Computed values

ScSi/CdSe(0001) by r2SCAN with HSE06 band edges (remark: this method failed a lab check: a barrier's change between two contacts on one III–V crystal; this method failed a lab check: a barrier's change between two nitrides or other such compounds on Si or Ge) → n-type SBH -0.922 eV, p-type SBH 2.34 eV
P6₃/mmc Ti₂AlC(0001) contact on I4₁/amd YVO₄(110) by r2SCAN+rVV10 with HSE06 band edges (remark: this method failed a lab check: a barrier's change between two metals on one substrate) → n-type SBH 0.49 eV, p-type SBH 3.96 eV
Ba/N-terminated diamond(001) by r2SCAN with HSE06 band edges (remark: this method failed its lab check) → n-type SBH 2.56 eV, p-type SBH 2.74 eV
P63/mmc Pt2B(0001) on Fd-3m Si(100), fit 4 by r2SCAN+rVV10 with HSE06 band edges (remark: this method failed a lab check: a barrier's change between two metals on one substrate) → n-type SBH 0.707 eV, p-type SBH 0.409 eV
P4̄2₁c Pd₄Se(110) contact on P4₂/mnm SnO₂(101), coincidence cell 2 by r2SCAN+rVV10 with HSE06 band edges (remark: this method failed a lab check: a barrier's change between two metals on one substrate) → n-type SBH 0.172 eV, p-type SBH 2.68 eV
P6₃/mmc C(0001) contact on F4̄3m ZnS(110) by r2SCAN+rVV10 with HSE06 band edges (remark: this method failed a lab check: a barrier's change between two metals on one substrate) → n-type SBH 1.32 eV, p-type SBH 2.08 eV
P6̄m2 WN(101̄0) contact on Cc Cu₂SiS₃(010) by r2SCAN+rVV10 with HSE06 band edges (remark: this method failed a lab check: a barrier's change between two metals on one substrate) → n-type SBH 1.73 eV, p-type SBH 0.773 eV
Cr(110)/single-layer MoSe₂ contact by r2SCAN+rVV10 with HSE06 band edges (remark: this method failed a lab check: a barrier's change between two contacts, against spectra) → n-type SBH 0.809 eV, p-type SBH 0.996 eV
ScSi/Si(001), with segregated La by r2SCAN with HSE06 band edges (remark: this method failed its lab check) → n-type SBH 0.27 eV, p-type SBH 0.85 eV
VP/β-Ga₂O₃(001) by r2SCAN with HSE06 band edges (remark: this method failed its lab check) → n-type SBH 0.03 eV, p-type SBH 4.16 eV
amorphous Sc₂Si₂O₇ gate dielectric on single-layer MoS₂ by r2SCAN with hybrid band edges (remark: a learned potential made the glass; this method failed its lab check) → ΔEc (Sc₂Si₂O₇ minus MoS₂) 2.617 eV, ΔEv (barrier for holes from MoS₂ into Sc₂Si₂O₇) 2.756 eV
Pmmn Cu₃Sn(001) contact on R3̄m RbDyO₂(101̄1) by r2SCAN+rVV10 with HSE06 band edges (remark: this method failed a lab check: a barrier's change between two metals on one substrate; 4f levels left out) → n-type SBH 1.97 eV, p-type SBH 3.07 eV
Li₂O(111)–Zn(0001) interface by r2SCAN+rVV10 with HSE06 band edges → n-type SBH 4.23 eV
Im-3m K(110) on Pnma YF3(010) by r2SCAN+rVV10 with HSE06 band edges (remark: this method failed a lab check: a barrier's change between two metals on one substrate) → n-type SBH 1.81 eV, p-type SBH 8.50 eV
I4/mcm CoSn₂(110) contact on P4̄m2 InGaSb₂(001) [zincblende (100)] by r2SCAN+rVV10 with HSE06 band edges (remark: this method failed a lab check: a barrier's change between two metals on one substrate) → n-type SBH 0.15 eV, p-type SBH -0.04 eV
P6₃/mmc C(0001) contact on R3̄m CuGaO₂(011̄2) by r2SCAN+rVV10 with HSE06 band edges (remark: this method failed a lab check: a barrier's change between two metals on one substrate) → n-type SBH 1.19 eV, p-type SBH 1.25 eV
P4₂/n Hf₃Ge(110) contact on F4̄3m SiGe(110) by r2SCAN+rVV10 with HSE06 band edges (remark: this method failed a lab check: a barrier's change between two metals on one substrate) → n-type SBH 0.714 eV, p-type SBH 0.294 eV
Fm3̄m La(111) contact on P2₁/c ZrO₂(110) by r2SCAN+rVV10 with HSE06 band edges (remark: this method failed a lab check: a barrier's change between two metals on one substrate) → n-type SBH 0.52 eV, p-type SBH 4.68 eV
Fm-3m Al(110) on Pbcn CaNb2O6(100) by r2SCAN+rVV10 with HSE06 band edges (remark: this method failed a lab check: a barrier's change between two metals on one substrate) → n-type SBH 3.50 eV, p-type SBH 1.79 eV
YSi/c-BN(110) by r2SCAN with HSE06 band edges (remark: this method failed its lab check) → n-type SBH 2.75 eV, p-type SBH 3.03 eV
Pm3̄m FeCo(110) contact on F4̄3m BP(110) by r2SCAN+rVV10 with HSE06 band edges (remark: this method failed a lab check: a barrier's change between two metals on one substrate) → n-type SBH 1.12 eV, p-type SBH 0.83 eV
Cd(0001) on HfO2(101) (tetragonal zirconia structure) by r2SCAN+rVV10 with HSE06 band edges → n-type SBH 1.93 eV
CaSi/Ge(001) by r2SCAN with HSE06 band edges → n-type SBH 0.48 eV, p-type SBH 0.17 eV
P63/mmc AuSn(0001) on Fm-3m K2SiF6(111) by r2SCAN+rVV10 with HSE06 band edges (remark: this method failed a lab check: a barrier's change between two metals on one substrate) → n-type SBH 4.37 eV, p-type SBH 5.83 eV